| compound | space group | functional | remark | unit cell volume [Å³] | number of formula units Z |
|---|---|---|---|---|---|
| Cs2NaInH6 | Fm-3m | DFT-LDA | - | 632.0 | 4 |
| TiNiAl$_{2}$ | #225 | DFT-LDA | doubtful | 212.3 | 4 |